First-principles data

Crystal & Symmetry & Method & Result \\
\hline
monoclinic indium gallium scandium nitride (In2GaScN4) & Pm & rSCAN & unit cell volume (8 atoms) 113.6 Å³; volume per atom 14.20 Å³ \\
monoclinic MgGeO3 & C2/m & PBE & volume of the unit cell (20 atoms) 218.2 Å³ \\
orthorhombic MoPd4Pt3 intermetallic & Pmmn & r²SCAN & unit cell volume 240.5 Å³; number of formula units Z 2 \\
hexagonal molybdenum hafnium carbide (MoHf2C3) & P6_3mc & PET-OMat-S (machine-learned potential) & volume of the unit cell 175.8 Å³; number of atoms in the cell 12 \\
orthorhombic Hf2TaTiV4Ge4 & Amm2 & PBEsol & cell volume V 372.8 Å³; number of formula units Z 2 \\
NiCuAl2 & P3m1 & optB88-vdW & unit-cell volume (4 atoms) 54.27 Å³; volume per atom 13.57 Å³ \\
tetragonal Si2CGe & P-4m2 & HSE06 & volume of the conventional unit cell 120.2 Å³; number of formula units Z 2 \\
HgIBr & Pca21 & r2SCAN+D4 & unit cell volume (Z = 4) 439.9 Å³ \\